Computed values

r2SCAN gives tetragonal BiTh₂N₂ (I4/mmm, #139) a Bi 6s PDOS at EF (states/eV/Bi atom) of 0.010, a Bi 6p PDOS at EF (states/eV/Bi atom) of 0.52, a Th 6d PDOS at EF (states/eV/Th atom) of 0.045, a Th 5f PDOS at EF (states/eV/Th atom) of 0.039 and a N 2p PDOS at EF (states/eV/N atom) of 0.024.